Computed values

AgFeS2 [I-42d] | r²SCAN and HSE06 | static dielectric constant 11.3